DFT results

DFT-r2SCAN run on AgCdScSe₃ (silver cadmium scandium selenide) (No. 8) finished: average nearest-neighbor distance at the 4-coordinate Sc site = 2.576 Å